Calculated properties

## LaMg₈Al₄ (space group I4/mmm, #139)
r2SCAN meta-GGA results
La 5d PDOS per atom integrated over occupied states: 2.9
lanthanum 5d band centre (filled states only, Fermi level at zero): -1.70 eV
La 4f PDOS per atom integrated over occupied states: 0.1
lanthanum 4f band centre (filled states only, Fermi level at zero): -0.98 eV
Al 3p PDOS per atom integrated over occupied states: 3.1
aluminum 3p band centre (filled states only, Fermi level at zero): -2.93 eV

## ordered CaCd₀.₅Zn₁.₅Se₃ (space group P3m1, #156)
r2SCAN meta-GGA results
formation energy from the elements: -1.1 eV atom⁻¹

## Cr(N₂H₅)₂(SO₄)₂ (space group P-1, #2)
r²SCAN+rVV10 results
chromium electric field gradient (Vzz): -2.87 ×10²¹ V/m²
ηQ(Cr): 0.55
magnitude of CQ(Cr): 10.4 MHz
maximum chromium nuclear quadrupole resonance (NQR) frequency: 5.45 MHz
sulfur electric field gradient (Vzz): 1.67 ×10²¹ V/m²
ηQ(S): 0.53

## Sn2P2S6 (space group P21/c)
r2SCAN meta-GGA results
bulk modulus: 20 GPa

## Li₅CuTe₃ (space group C2/c, #15)
r2SCAN meta-GGA results
energy above the convex hull: 40 meV/atom
cohesive energy: 3.03 eV atom⁻¹
density: 4.05 g/cm^3
formation energy E_f calculated with spin–orbit coupling (SOC): -0.962 eV atom⁻¹

## alpha-Al2O3 (space group R-3c), electrons
HSE06+SOC results
Seebeck coefficient at 600 K and a carrier concentration of 1e+18 cm⁻³: -461 μV/K
Seebeck coefficient at 600 K and a carrier concentration of 1e+19 cm⁻³: -267 μV/K
Seebeck coefficient at 600 K and a carrier concentration of 1e+20 cm⁻³: -101 μV/K

## BaCa₂MgSi₂O₈ (space group P-3m1, #164)
r2SCAN meta-GGA results
in-plane electron effective mass m*ab: 0.41 m_0
electron m* (∥ c): 0.59 m_0

## LaNiGeSi₂ (space group I4mm, #107)
r2SCAN meta-GGA results
free-carrier plasma frequency: 4.45 eV
Fermi-surface rms average of vF: 8.12 ×10⁵ m/s
λ × ρ0: 20.9 ×10⁻¹⁶ Ω m²
smallest intraband plasma frequency: 2.34 eV
max. plasma freq.: 5.19 eV
ρλ along the most favorable axis: 15.8 ×10⁻¹⁶ Ω m²

## InOCl (space group Pmmn, #59), p-type transport
r²SCAN+SOC results
Seebeck coefficient at 300 K and a carrier concentration of 1e+18 cm⁻³: 729 μV/K
Seebeck coefficient at 300 K and a carrier concentration of 1e+19 cm⁻³: 531 μV/K
Seebeck coefficient at 300 K and a carrier concentration of 1e+20 cm⁻³: 334 μV/K
Seebeck coefficient at 300 K and a carrier concentration of 1e+21 cm⁻³: 148 μV/K

## MnGeP₂ (space group I-42d, #122)
optB88-vdW results
V/N: 20 Å3/atom

## CrPt₂ (space group Immm, #71)
PBEsol+DMFT results
remark: not the ground state
largest lasting magnetic moment of any d shell in the paramagnetic regime: 1.469 Bohr magnetons
maximum instantaneous local moment of a d shell: 2.576 Bohr magnetons
quasi-particle mass in units of the bare band mass: 2.261

## Fe5Ni3 (space group Fmmm)
r2SCAN meta-GGA results
perceptual lightness L*: 82
a* coordinate in CIELAB color space: 0.00
CIELAB b*: 2
CIELAB chroma: 2

## Co₂Mn₃Cr₃O₁₆ (space group Cm, #8)
HSE06 hybrid DFT results
highest Mn on-site moment magnitude within atom-centered spheres: 2.69 Bohr magnetons
highest Cr on-site moment magnitude within atom-centered spheres: 1.70 Bohr magnetons
highest Co on-site moment magnitude within atom-centered spheres: 0.84 Bohr magnetons
highest O on-site moment magnitude within atom-centered spheres: 0.23 Bohr magnetons

## Zn4In (space group Cmcm)
r2SCAN meta-GGA results
V/N: 17 Å3/atom

## C1b MnPtSb
r2SCAN meta-GGA results
polarization contrast in reflectance at 633 nm: 0 points

## ordered PbZnSe₁.₇₅Te₀.₂₅ (space group P3m1, #156), on the lattice of Cd4Zn4Se7Te
HSE06 hybrid DFT results
theoretical smallest direct gap: 0.979 eV

## YCoP (space group I41md)
r²SCAN+SOC results
μ_orb of Co (spins ∥ c): 0.050 Bohr magnetons
orbital moment of Co for a-axis magnetisation: 0.057 Bohr magnetons

## ordered In₀.₈Ga₀.₂As₀.₆Sb₀.₄ (space group Imm2, #44), +2.25% biaxial strain in the (010) plane
DFT (PBEsol) results
electronic density of states near the Fermi level (within about 0.2 eV): 0.545 states/eV per atom
strain energy per atom: 9.667 meV/atom
average in-plane stress (σxx + σyy)/2 (tensile > 0): 2.741 GPa

## InPO₄ (space group I4₁/amd, #141)
r2SCAN meta-GGA results
rms vibrational amplitude of indium in the c direction at 298 K: 0.059 angstrom
square root of the mean-square displacement (MSD) of In along an axis normal to c at 298 K: 0.069 angstrom
rms vibrational amplitude of phosphorus in the c direction at 298 K: 0.054 angstrom
square root of the mean-square displacement (MSD) of P along an axis normal to c at 298 K: 0.068 angstrom
rms vibrational amplitude of oxygen in the c direction at 298 K: 0.075 angstrom
square root of the mean-square displacement (MSD) of O along an axis normal to c at 298 K: 0.092 angstrom

## Sr3Rh2O7 (space group I4/mmm)
r2SCAN meta-GGA results
TC: 288 K
T_ord (mean field): 617 K
Weiss temperature: 617 K
spin wave (SW) bandwidth WSW: 686 meV

## Y₃Al₁₁ (space group Immm, #71)
r2SCAN meta-GGA results
formation energy from the elements: -0.4 eV atom⁻¹

## LaRhGa₃ (space group I4mm, #107)
r2SCAN meta-GGA results
second-order elastic constant C11: 134 GPa
second-order elastic constant C12: 52.4 GPa
second-order elastic constant C13: 79.6 GPa
second-order elastic constant C33: 144 GPa
second-order elastic constant C44: 35.5 GPa
second-order elastic constant C66: 28.8 GPa

## Ca₃Au₂Ga₉ (space group Immm, #71)
r2SCAN meta-GGA results
electronic DOS at the Fermi energy: 0.23 per eV per atom

## BaAsS2 (space group P21/c), holes
r²SCAN+SOC results
Seebeck coefficient at 600 K and a carrier concentration of 1e+18 cm⁻³: 706 μV/K
Seebeck coefficient at 600 K and a carrier concentration of 1e+19 cm⁻³: 508 μV/K
Seebeck coefficient at 600 K and a carrier concentration of 1e+20 cm⁻³: 309 μV/K
Seebeck coefficient at 600 K and a carrier concentration of 1e+21 cm⁻³: 108 μV/K

## Sc₂RhZn (space group Fm-3m, #225)
r2SCAN meta-GGA results
electronic density of states near the Fermi level (within about 0.2 eV): 0.557 states/eV per atom
average electron speed at the Fermi level: 5.825 10⁵ m/s

## Sr₃PdPt₈ (space group R-3m, #166)
r2SCAN meta-GGA results
shortest Pt–Pt bond length: 2.68 angstrom
closest Pd–Pt contact distance: 2.76 angstrom
closest Sr–Pt contact distance: 3.15 angstrom

## hexagonal close-packed Ru
r2SCAN meta-GGA results
interband imaginary permittivity ε″ at 3 eV: 34
interband imaginary permittivity ε″ at 5 eV: 9.3

## GdRuO₄ (space group C2/c, #15)
r2SCAN meta-GGA results
largest sphere-integrated spin magnetisation: 6.85 Bohr magnetons

## LiTl₃U₃Se₈ (space group R-3m, #166)
r²SCAN+rVV10 results
closest U–Se contact distance: 2.81 angstrom
closest Li–Se contact distance: 2.89 angstrom
closest Tl–Se contact distance: 3.25 angstrom

## LaAu₂ZnSi (space group I-4m2, #119), on the lattice of LaAu2ZnAl
MS-B86bl results
electronic density of states near the Fermi level (within about 0.2 eV): 0.464 states/eV per atom

## ordered AgGa₀.₅Al₀.₅Te₂ (space group I-4, #82)
HSE06+SOC results
a-axis electrical conductivity per relaxation time σ/τ of the undoped material at 900 K: 0.00039 ×10¹⁸ per Ω m s
intrinsic c-axis conductivity normalised by the relaxation time τ at 900 K: 0.00038 ×10¹⁸ per Ω m s

## MgTe (space group P4/nmm)
HSE06 hybrid DFT results
theoretical direct gap Eg^dir: 2.58 eV
experiment: MgTe (zincblende, F-43m): band gap = 3.4 eV (direct, low temperature)